Calculated properties

When P63mc ZnS (10-10) [4H polytype] with a F-43m CuBr (100) overlayer is calculated with r2SCAN+rVV10 with HSE06 band edges, the valence band offset of CuBr with respect to ZnS is 1.08 eV and the conduction band offset of CuBr with respect to ZnS is -0.170 eV. When Ca4As2S (I-42d, No. 122) is calculated with r2SCAN, the averaged Ca self-IFC is 76 N/m, the averaged As self-IFC is 99 N/m and the averaged S self-IFC is 63 N/m. When Hf3Zn3N (Fd-3m, No. 227) is calculated with r2SCAN, the K_0 is 150 GPa. We ran r2SCAN on Hf2MoZn (P4/mmm, No. 123) and found that its stiffness matrix element C11 is 216 GPa, its stiffness matrix element C12 is 86.9 GPa, its stiffness matrix element C13 is 125 GPa, its stiffness matrix element C33 is 193 GPa, its stiffness matrix element C44 is 82.5 GPa and its stiffness matrix element C66 is 51.2 GPa. We ran MEAM (force field) on MnFeCo2Ni6 (Pm) and found that its shear sound speed (polycrystalline) is 3.041 km s⁻¹ and its Debye temperature from elastic constants is 452.9 K. We ran r2SCAN with HSE06 band edges on a Bi monovacancy in Bi3Ga5O12 (Ia-3d, No. 230) (in the growth limit that most favours this defect) and found that its formation energy (charge -1, Fermi level at VBM) is 6.26 eV and its formation energy (charge -3, Fermi level at VBM) is 6.79 eV. We ran r2SCAN+D3(BJ)-ATM on LuInV2O8 (I-4, No. 82) and found that its calculated band gap is 2.45 eV. We ran HISS+SOC on the (001) surface of Na4InBr5 (I4/m) (12.2 Å film) and found that its surface ionization potential (IP) is 5.84 eV. We ran PBEsol+DMFT on Fe4CoZn5 (P4/mmm) (on the lattice of Fe4CoAl5) and found that its highest long-lived on-site d-electron moment in the paramagnetic (PM) phase is 1.656 μB, its max. instantaneous d moment is 2.173 μB and its quasiparticle mass renormalization is 3.516. We ran r2SCAN on delafossite PrCuO2 and found that its average electronic contribution to the dielectric constant is 4.60, its mean static relative permittivity ε_s is 11.8, its average polar optical phonon (POP) energy is 45 meV and its average phonon energy ⟨ħω⟩ is 35 meV. When TlCaErBr6 (P-31c, No. 163) is calculated with HSE06 (remark: 4f levels left out), the calculated band gap is 4.64 eV. When CaAg3Al (P63/mmc) is calculated with r2SCAN, the ΔE_f is -0.17 eV per atom. When beryllium diphosphide (P21/c, No. 14) is calculated with HSE06 + spin-orbit coupling, the relaxation-time-normalized electrical conductivity of the undoped crystal at 900 K is 0.00026 ×10¹⁸ per Ω m s. We ran r2SCAN+rVV10 on CsSnIF2 (Pm) and found that its DOS effective mass m_d* of the conduction band is 1.7 m_0, its electron effective density of states (Nc) at room temperature is 5.5e+19 cm^-3, its ΔE to next CB is 0.54 eV, its effective mass (holes) is 1.1 m_0, its density of states effective mass of holes is 1.4 m_0 and its effective density of states in the valence band at room temperature is 4e+19 cm^-3. We ran r2SCAN with HSE06 band edges on a vanadium dopant on a Cu site in copper thiophosphate (Pmn21, No. 31) (2a position (0, 0.15, 0), optimal growth conditions for forming this defect) and found that its defect formation energy E^f for a mid-gap Fermi level is 2.49 eV. When Ag15InAl4 (P4/mmm) is calculated with r2SCAN, the 450 nm reflectance is 65 %, the 550 nm reflectance is 80 %, the 633 nm reflectance is 78 % and the 650 nm reflectance is 77 %. We ran HSE06+D3 on Si7P8 (P21/m) and found that its average isotopically pure lattice thermal conductivity at room temperature (BTE, HSE06) is 29.39 W/m-K. When La2PdScO6 (C2/m, No. 12) is calculated with r2SCAN, the stiffness matrix element C11 is 224 GPa, the stiffness matrix element C12 is 108 GPa, the stiffness matrix element C13 is 133 GPa, the stiffness matrix element C22 is 253 GPa, the stiffness matrix element C23 is 116 GPa and the stiffness matrix element C33 is 236 GPa. We ran r2SCAN on Yb2Pt (Pnma, No. 62) and found that its real part of the relative permittivity at 633 nm is -1.2 and its imaginary permittivity ε″ at 633 nm is 22. When TiTa8 (I4/mmm) is calculated with r2SCAN, the ΔE_f is 0.03 eV per atom. We ran r2SCAN on a neutral Y monovacancy in AlB2-type yttrium diboride (Y-rich) and found that its E_form is 4.54 eV. When Rb2KCuO2 (Pnnm) is calculated with r2SCAN, the valence-band separation E_v1 − E_v2 is 0.00 eV. When Sr6ZrO8 (Fm-3m) (at 600 K) is calculated with r2SCAN, the median mean free path of heat-carrying phonons is 22 nm, the v_median of heat-carrying phonons is 3.3 km s⁻¹ and the median relaxation time of heat-carrying phonons is 6.7 ps. We ran HSE06+D3(BJ) on Hf2TaMoS4Se4 (C2/m) (remark: not the ground state) and found that its ΔE_f is -1.23 eV per atom.